rhombohedral chromic sulfate [R-3, no. 148] | optB88-vdW | spin moment of Cr: 2.37 μB
tetragonal Y2ZrZn [P4/mmm, no. 123] | r2SCAN meta-GGA | field gradient Vzz (Y): -2.71 ×10²¹ V/m² | field gradient's asymmetry (Y): 0.00 | field gradient Vzz (Zr): 1.58 ×10²¹ V/m² | field gradient's asymmetry (Zr): 0.00 | quadrupole coupling size (Zr): 6.72 MHz | highest NQR line (Zr): 2.02 MHz
amorphous N36C35Si29 at 2.783 g/cm³ | r²SCAN+rVV10 (remark: a learned potential made the glass; this method failed its lab check; its conductivities tend to be low) | Allen-Feldman thermal conductivity at 300 K: 1.34 W/(m K) | thermal diffusivity at 300 K: 0.661 mm²/s
orthorhombic Cd2AsI [Pmn2_1, no. 31] | r²SCAN+rVV10 | formation energy: -0.29 eV per atom
monoclinic TaSb4 [C2/c, no. 15], at the lattice parameters of VSb4 | DFT (PBEsol) (remark: without LO-TO splitting) | highest zone-center phonon frequency: 230 cm⁻¹
tetragonal Sc4AuZn3 [P4/mmm, no. 123] | r2SCAN meta-GGA | volume: 18.6 Å³ per atom
Rb2AuBi [Cmcm] | HSE06 hybrid DFT | calculated band gap: 1.49 eV
tetragonal PrRuSi [P4/nmm, no. 129] | DFT (PBEsol) | shear modulus: 50 GPa | Young's modulus: 125 GPa